DFT results

Ca5MgSe6 [C2/m] was studied in r2SCAN+rVV10, where its Ca root mean square displacement (1D RMSD) at 298 K equals 0.095 angstrom, its Mg root mean square displacement (1D RMSD) at 298 K equals 0.120 angstrom and its Se root mean square displacement (1D RMSD) at 298 K equals 0.091 angstrom.
Tl2Mn(SO4)2·6H2O [P21/c] was studied in r2SCAN+U+rVV10, where its Tl root mean square displacement (1D RMSD) at 298 K equals 0.182 angstrom, its Mn root mean square displacement (1D RMSD) at 298 K equals 0.143 angstrom, its H root mean square displacement (1D RMSD) at 298 K equals 0.203 angstrom, its S root mean square displacement (1D RMSD) at 298 K equals 0.142 angstrom and its O root mean square displacement (1D RMSD) at 298 K equals 0.177 angstrom.
Within DFT-r2SCAN, AuMn₃N [Pm-3m] is found to have a Mn root mean square displacement (1D RMSD) at 298 K of 0.069 angstrom, an Au root mean square displacement (1D RMSD) at 298 K of 0.071 angstrom and a N root mean square displacement (1D RMSD) at 298 K of 0.064 angstrom.
Within DFT-r2SCAN, diiridium trisulfide (Ir₂S₃) [R-3c] is found to have an Ir root mean square displacement (1D RMSD) at 298 K of 0.052 angstrom and a S root mean square displacement (1D RMSD) at 298 K of 0.059 angstrom.
Within DFT-r2SCAN, Ba₄CaF₁₀ [I4/m] is found to have a Ba root mean square displacement (1D RMSD) at 298 K of 0.090 angstrom, a Ca root mean square displacement (1D RMSD) at 298 K of 0.096 angstrom and a F root mean square displacement (1D RMSD) at 298 K of 0.114 angstrom.
GeN₄SnZn₂ [I-4] was studied in DFT-r2SCAN, where its Zn root mean square displacement (1D RMSD) at 298 K equals 0.073 angstrom, its Sn root mean square displacement (1D RMSD) at 298 K equals 0.060 angstrom, its Ge root mean square displacement (1D RMSD) at 298 K equals 0.057 angstrom and its N root mean square displacement (1D RMSD) at 298 K equals 0.067 angstrom.
Within DFT-r2SCAN, Ba₆CeO₈ [Fm-3m] is found to have a Ba root mean square displacement (1D RMSD) at 298 K of 0.107 angstrom, a Ce root mean square displacement (1D RMSD) at 298 K of 0.069 angstrom and an O root mean square displacement (1D RMSD) at 298 K of 0.106 angstrom.
Within r2SCAN+U, F₆NiSrZn [P-31c] is found to have a Sr root mean square displacement (1D RMSD) at 298 K of 0.097 angstrom, a Zn root mean square displacement (1D RMSD) at 298 K of 0.098 angstrom, a Ni root mean square displacement (1D RMSD) at 298 K of 0.093 angstrom and a F root mean square displacement (1D RMSD) at 298 K of 0.127 angstrom.
Within r2SCAN+U, CoMn(PO4)2 [P21/m] is found to have a Co root mean square displacement (1D RMSD) at 298 K of 0.073 angstrom, a Mn root mean square displacement (1D RMSD) at 298 K of 0.073 angstrom, a P root mean square displacement (1D RMSD) at 298 K of 0.069 angstrom and an O root mean square displacement (1D RMSD) at 298 K of 0.087 angstrom.
FeGe₂La₆S₁₄ [P3] was studied in DFT-r2SCAN, where its La root mean square displacement (1D RMSD) at 298 K equals 0.091 angstrom, its Fe root mean square displacement (1D RMSD) at 298 K equals 0.112 angstrom, its Ge root mean square displacement (1D RMSD) at 298 K equals 0.087 angstrom and its S root mean square displacement (1D RMSD) at 298 K equals 0.097 angstrom.
Cl₅CsMnTl₂ [I4/mcm] was studied in r2SCAN+U+rVV10, where its Cs root mean square displacement (1D RMSD) at 298 K equals 0.161 angstrom, its Tl root mean square displacement (1D RMSD) at 298 K equals 0.189 angstrom, its Mn root mean square displacement (1D RMSD) at 298 K equals 0.147 angstrom and its Cl root mean square displacement (1D RMSD) at 298 K equals 0.168 angstrom.
Within r2SCAN+U, Ba3CoScO6 [R-3c] is found to have a Ba root mean square displacement (1D RMSD) at 298 K of 0.076 angstrom, a Co root mean square displacement (1D RMSD) at 298 K of 0.060 angstrom, a Sc root mean square displacement (1D RMSD) at 298 K of 0.064 angstrom and an O root mean square displacement (1D RMSD) at 298 K of 0.080 angstrom.
cesium trichlorochromate(II) (CsCrCl₃) [C2/c] was studied in r2SCAN+U+rVV10, where its Cs root mean square displacement (1D RMSD) at 298 K equals 0.166 angstrom, its Cr root mean square displacement (1D RMSD) at 298 K equals 0.132 angstrom and its Cl root mean square displacement (1D RMSD) at 298 K equals 0.145 angstrom.
CuO₇P₂Sr [P2₁/c] was studied in DFT-r2SCAN, where its Sr root mean square displacement (1D RMSD) at 298 K equals 0.090 angstrom, its Cu root mean square displacement (1D RMSD) at 298 K equals 0.084 angstrom, its P root mean square displacement (1D RMSD) at 298 K equals 0.072 angstrom and its O root mean square displacement (1D RMSD) at 298 K equals 0.095 angstrom.
chalcopyrite AGS was studied in DFT-r2SCAN, where its Ag root mean square displacement (1D RMSD) at 298 K equals 0.167 angstrom, its Ga root mean square displacement (1D RMSD) at 298 K equals 0.104 angstrom and its S root mean square displacement (1D RMSD) at 298 K equals 0.113 angstrom.
La₃O₁₂Sc₅ [Ia-3d] was studied in DFT-r2SCAN, where its La root mean square displacement (1D RMSD) at 298 K equals 0.071 angstrom, its Sc root mean square displacement (1D RMSD) at 298 K equals 0.069 angstrom and its O root mean square displacement (1D RMSD) at 298 K equals 0.084 angstrom.
Within DFT-r2SCAN, AsMg₂N₃ [Cmc2₁] is found to have a Mg root mean square displacement (1D RMSD) at 298 K of 0.075 angstrom, an As root mean square displacement (1D RMSD) at 298 K of 0.055 angstrom and a N root mean square displacement (1D RMSD) at 298 K of 0.071 angstrom.
scottyite (BaCu₂O₇Si₂) was studied in DFT-r2SCAN, where its Ba root mean square displacement (1D RMSD) at 298 K equals 0.095 angstrom, its Cu root mean square displacement (1D RMSD) at 298 K equals 0.080 angstrom, its Si root mean square displacement (1D RMSD) at 298 K equals 0.071 angstrom and its O root mean square displacement (1D RMSD) at 298 K equals 0.095 angstrom.
Within DFT-r2SCAN, La₂MnO₂Se₂ [Cmc2₁] is found to have a La root mean square displacement (1D RMSD) at 298 K of 0.081 angstrom, a Mn root mean square displacement (1D RMSD) at 298 K of 0.124 angstrom, an O root mean square displacement (1D RMSD) at 298 K of 0.087 angstrom and a Se root mean square displacement (1D RMSD) at 298 K of 0.100 angstrom.
Within DFT-r2SCAN, body-centered cubic elemental tantalum is found to have a Ta root mean square displacement (1D RMSD) at 298 K of 0.074 angstrom.
lanthanum aluminum germanide (LaAlGe) [I4₁md] was studied in DFT-r2SCAN, where its La root mean square displacement (1D RMSD) at 298 K equals 0.075 angstrom, its Al root mean square displacement (1D RMSD) at 298 K equals 0.095 angstrom and its Ge root mean square displacement (1D RMSD) at 298 K equals 0.086 angstrom.
As₂CoO₇Sr [P2₁/c] was studied in r2SCAN+U, where its Sr root mean square displacement (1D RMSD) at 298 K equals 0.093 angstrom, its Co root mean square displacement (1D RMSD) at 298 K equals 0.087 angstrom, its As root mean square displacement (1D RMSD) at 298 K equals 0.077 angstrom and its O root mean square displacement (1D RMSD) at 298 K equals 0.102 angstrom.
Within DFT-r2SCAN, orthorhombic dimanganese boride is found to have a Mn root mean square displacement (1D RMSD) at 298 K of 0.053 angstrom and a B root mean square displacement (1D RMSD) at 298 K of 0.071 angstrom.
Within DFT-r2SCAN, G-lanthanum pyrosilicate [P2₁/c] is found to have a La root mean square displacement (1D RMSD) at 298 K of 0.077 angstrom, a Si root mean square displacement (1D RMSD) at 298 K of 0.073 angstrom and an O root mean square displacement (1D RMSD) at 298 K of 0.102 angstrom.